DFT results

We ran AFQMC on cohesion (against r²SCAN+rVV10) on chalcopyrite lithium gallium ditelluride and found that its correction by AFQMC to the cohesive energy is -0.06 eV per atom.